Simulation summary

| Crystal | Space group | Theory | Compression modulus [GPa] |
|---|---|---|---|
| GaAl4Sb5 | Imm2, No. 44 | r²SCAN | 55 |